Calculated properties

[r²SCAN] Bi2 Hf6 Ni1 (P-62m): permittivity at 633 nm (ε1) = 0.90, permittivity at 633 nm (ε2) = 19
[r2SCAN+rVV10] C3H10Mn2N2Se2 (Cmc2_1): energy above hull = 57 meV/atom, cohesive energy = 3.97 eV/atom, density = 2.60 g/cm³
[r²SCAN] Mo1 N5 Ta2 (C2): net moment = 0.00 μB/atom
[r²SCAN] Co5 Fe2 (R-3m): log moment slope with log volume = 0.51, hydrostatic bulk modulus = 194 GPa
[r2SCAN+U+rVV10] TlHg2MnCl8 (P-1): energy above hull = 65 meV/atom, density = 5.14 g/cm³, formation energy with spin-orbit coupling = -0.956 eV/atom
[r²SCAN] sodium silver nitrite (Fdd2): gap slope with pressure = -157 meV/GPa, computed gap slope with log volume = 3.34 eV, computed least direct gap slope with log volume = 2.95 eV, hydrostatic bulk modulus = 21.3 GPa
[r²SCAN] Ge1 Nb1 Ti1 (I4/mmm): unscreened plasma energy of free electrons = 4.22 eV, least unscreened plasma energy over polarisations = 3.59 eV, lowest plasmon = 18.23 eV, plasmonic quality −ε1/ε2 at 633 nm = 0.19, sunlight absorbed by an opaque piece = 41 %, daylight through a 10 nm film = 25 %
[r²SCAN] Ga10 Ge1 O20 Pb3 (C2/m): electrons per atom (filled shells, O 2p) = 5.0, band centre from the valence band top (filled shells, O 2p) = -2.43 eV
[PET-OMat-S (machine-learned potential)] Al1 Pt1 Sr1 (P2_13): bulk modulus = 58 GPa
[r2SCAN+rVV10] silicon(IV) sulfide (P2_1/c), calculated at 600 K: frequency below which heat is carried (50%) = 58 cm-1, frequency below which heat is carried (90%) = 241 cm-1
[PBEsol] Ag1 Au1 Co4 Zr6 (I4/mmm), uniaxial strain ∥ [001]: +1%: density of states within about 0.4 eV of the Fermi level = 1.117 states/eV per atom, energy relative to the unstrained cell = 0.361 meV/atom, uniaxial stress, positive in tension = 0.750 GPa
[r²SCAN] Ga5 Rh1 Ti6 (Immm): resistivity times mean free path along worst axis = 30.7 ×10⁻¹⁶ Ω m²
[MACE-MPA-0 (machine-learned potential)] YPd2Mg3 (P6/mmm): volume = 20.4 Å³/atom
[r²SCAN] Au1 Ca2 Ge4 Pt3 (P-4m2): resistivity times mean free path along worst axis = 53.8 ×10⁻¹⁶ Ω m²
[r2SCAN+rVV10 and r2SCAN] Ba1 Ca1 Sb2 Zn1 (Cmc2_1): elastic constant (C44) = 16.7 GPa, elastic constant (C55) = 27.9 GPa, elastic constant (C66) = 41.9 GPa
[r²SCAN] Ca2 Si2 Zn1 (C2/m): shear modulus = 42.2 GPa, Young's modulus = 101 GPa, Poisson ratio = 0.20, density = 3.02 g/cm³, hydrostatic bulk modulus = 54.1 GPa, universal anisotropy index = 0.50